Computed values

According to r²SCAN, a disordered solid solution of Ca0.508Ba0.492O (space group Fm-3m) has a mixing enthalpy ΔH_mix of 105.5 meV per atom, an interaction parameter Ω of 0.844 eV per shared site, a calculated density of 4.92 g/cc and a (V − V_Vegard)/V_Vegard of 1.9 %.
At the r²SCAN+rVV10 level, a disordered solid solution of Y0.5In0.5Te (space group Fm-3m) shows a mixing enthalpy ΔH_mix of -106.1 meV per atom, an interaction parameter Ω of -0.849 eV per shared site, a calculated density of 5.84 g/cc and a (V − V_Vegard)/V_Vegard of 11.5 %.
At the r²SCAN level, a random alloy of Hf3Ge0.5Si1.5 (space group P4/mbm) shows a mixing enthalpy ΔH_mix of 1.2 meV per atom, an interaction parameter Ω of 0.016 eV per shared site, a calculated density of 11.24 g/cc and a (V − V_Vegard)/V_Vegard of 0.0 %.
At the r²SCAN level, a disordered solid solution of V0.125Ga0.875N (space group P63mc) shows a mixing enthalpy ΔH_mix of 66.5 meV per atom, an interaction parameter Ω of 1.217 eV per shared site, a calculated density of 5.89 g/cc and a (V − V_Vegard)/V_Vegard of 2.1 %.
At the r²SCAN level, a random alloy of Al1.875As0.125O3 (space group R-3c) (remark: The semilocal gap was 0.10 eV narrower at other k-points than at the end members' valleys, so the gap is too wide by about that) shows a mixing enthalpy ΔH_mix of 65.6 meV per atom, an interaction parameter Ω of 2.800 eV per shared site, a calculated density of 4.11 g/cc and a (V − V_Vegard)/V_Vegard of -3.6 %.
At the r²SCAN+rVV10 level, a disordered solid solution of Cd0.743Hg0.257Te (space group F-43m) shows a mixing enthalpy ΔH_mix of 2.8 meV per atom, an interaction parameter Ω of 0.029 eV per shared site, a calculated density of 6.30 g/cc and a (V − V_Vegard)/V_Vegard of -0.1 %.
According to r²SCAN, a disordered solid solution of Mg0.25Sc0.75B2 (space group P6/mmm) has a mixing enthalpy ΔH_mix of 3.2 meV per atom, an interaction parameter Ω of 0.051 eV per shared site, a calculated density of 3.42 g/cc and a (V − V_Vegard)/V_Vegard of 0.2 %.
At the r²SCAN+rVV10 level, a disordered solid solution of Bi2S1.875Se1.125 (space group Pnma) shows a mixing enthalpy ΔH_mix of 6.8 meV per atom, an interaction parameter Ω of 0.049 eV per shared site, a calculated density of 7.12 g/cc and a (V − V_Vegard)/V_Vegard of 0.4 %.
According to r²SCAN+rVV10, a disordered solid solution of In3TeSe3 (space group R-3m) has a mixing enthalpy ΔH_mix of 10.0 meV per atom, an interaction parameter Ω of 0.093 eV per shared site, a calculated density of 6.27 g/cc and a (V − V_Vegard)/V_Vegard of 1.0 %.
According to r²SCAN, a disordered solid solution of In2Si1.5Ge0.5O7 (space group C2/m) has a mixing enthalpy ΔH_mix of 3.0 meV per atom, an interaction parameter Ω of 0.089 eV per shared site, a calculated density of 5.19 g/cc and a (V − V_Vegard)/V_Vegard of 0.0 %.
According to r²SCAN+rVV10, a disordered solid solution of Zn0.5Mg0.5Te (space group P63mc) has a mixing enthalpy ΔH_mix of 15.9 meV per atom, an interaction parameter Ω of 0.127 eV per shared site, a calculated density of 4.66 g/cc and a (V − V_Vegard)/V_Vegard of 0.0 %.
According to r²SCAN, a disordered solid solution of Zn0.75Mg0.25SiP2 (space group I-42d) has a mixing enthalpy ΔH_mix of 9.4 meV per atom, an interaction parameter Ω of 0.200 eV per shared site, a calculated density of 3.11 g/cc and a (V − V_Vegard)/V_Vegard of 0.0 %.